DFT results

## ordered In0.2Ga0.6Al0.2N (#44), neutral indium vacancy (VIn), 50-atom cell
HSE06 results
calculated gap between filled and empty levels: 0.949 eV
net spin moment of the cell: 3 μB
largest spin moment on one atom: 0.666 μB

## K2MnSe2 (Ibam)
r2SCAN+rVV10 results
hole mass (along c): 2.6 m_e
hole mass (along b): 10 m_e
hole mass (along a): 12 m_e

## C17H22N2O2 (#1)
r2SCAN+rVV10 results
bulk modulus: 16 GPa

## MgZr2Rh3 (P4/mmm)
r2SCAN results
absorption of a small sphere in water (400 to 700 nm): 15 μm²/μm³
absorption of a small sphere in water (700 to 1350 nm): 6.3 μm²/μm³

## KTlO2 (R-3m), interstitial H
r2SCAN with HSE06 band edges results
transition level below conduction band (+1/0): 0.03 eV

## trigonal HfS2(0001) on cubic Na2S(111)
r2SCAN+rVV10 with HSE06 band edges results
valence offset (film less substrate): -0.53 eV
conduction offset (film less substrate): -2.27 eV

## HfV3In2C2 (P3m1), (11-20) surface, 7.6 Å film
HISS results
work function: 3.44 eV

## RaVF6 (C2/m)
r2SCAN+U results
electron density of states mass: 9.3 m_e
effective density of conduction states at 300 K: 7.1e+20 per cm³
distance to the next conduction band of its spin: 0.00 eV
distance to the conduction bottom of the other spin: 0.72 eV
hole mass: 18 m_e
hole density of states mass: 7.9 m_e